First-principles data

At the PBEsol+DMFT level, TaRuP (space group Pnma) (on the lattice of TaFeP) shows an electronic specific heat coefficient of 1.410 mJ/(mol K²).
At the PBEsol+DMFT level, Ir2Co4Ni (space group Imm2) shows an electronic specific heat coefficient of 80.85 mJ/(mol K²).
According to PBEsol+DMFT, Pd₂Co₃ (space group P-3m1) has an electronic specific heat coefficient of 81.25 mJ/(mol K²).
According to PBEsol+DMFT, IrCoSb₂O₈ (space group P-1) (+1.5% biaxial strain in the (010) plane) has an electronic specific heat coefficient of 22.49 mJ/(mol K²).
According to PBEsol+DMFT, Co₁₂Ti₃Ta (space group Immm) has an electronic specific heat coefficient of 130.70 mJ/(mol K²).
At the PBEsol+DMFT level, WV₂ (space group P-3m1) shows an electronic specific heat coefficient of 11.925 mJ/(mol K²).
At the PBEsol+DMFT level, niobium hemicarbide (Nb2C) (space group P-3m1) (+1.5% biaxial strain in the (10-10) plane) shows an electronic specific heat coefficient of 2.829 mJ/(mol K²). In the lab, unstrained Nb2C (orthorhombic) shows a Sommerfeld coefficient of 0.84 mJ/(mol K²) (low-temperature specific heat).
At the PBEsol+DMFT level, MnNbTa (space group Imma) shows an electronic specific heat coefficient of 21.516 mJ/(mol K²).